DFT results

Q: What does GGA-PBEsol give for PbSnZn₂Cu₄S₈ (space group Pm)?
A: The unit cell volume is 317.0 Å³ and the number of atoms in the cell is 16.

Q: What does r²SCAN give for InPt₆Pd (space group P4/mmm)?
A: The unit cell volume (Z = 1) is 125.4 Å³.

Q: What does GGA-PBEsol give for Pt₃Ag₂IrMo₂ (space group Pmm2)?
A: The unit cell volume is 121.2 Å³, the number of atoms in the cell is 8 and the volume per atom is 15.16 Å³.

Task: estimate the EAM (force field) result for PdPt₄Fe₅ (space group P4/mmm).
Answer: unit cell volume (10 atoms) 129.3 Å³

Q: What does r2SCAN+D3 give for KFeO2 (space group Pbca)?
A: The unit cell volume is 973.4 Å³ and the number of formula units Z is 16.

Q: What does r2SCAN+rVV10 give for AlRbCl₄ (space group I4₁/a)?
A: The unit cell volume is 706.6 Å³, the number of atoms in the cell is 24 and the volume per atom is 29.44 Å³.

Task: estimate the r2SCAN+rVV10 result for ZrTeSe (space group P3m1).
Answer: unit cell volume 85.14 Å³, number of atoms in the cell 3 and volume per atom 28.38 Å³

Q: What does r²SCAN give for Co2BeSi (space group Fm-3m)?
A: The unit cell volume is 150.2 Å³ and the number of atoms in the cell is 16.

Task: estimate the SCAN result for TaGe (space group F4̄3m).
Answer: unit cell volume 193.0 Å³ and number of atoms in the cell 8

Task: estimate the r²SCAN result for CoRh₃ (space group Pm3̄m).
Answer: unit cell volume 53.14 Å³, number of atoms in the cell 4 and volume per atom 13.28 Å³

Q: What does r²SCAN give for CoSrF₆ (space group R3̄m)?
A: The unit cell volume (hexagonal axes, Z = 3) is 302.4 Å³ and the volume per atom is 12.60 Å³.

Task: estimate the LDA result for Ga₄PAs₂Sb (space group R3m).
Answer: unit cell volume (hexagonal axes) 550.2 Å³, number of atoms in the cell 24 and volume per atom 22.92 Å³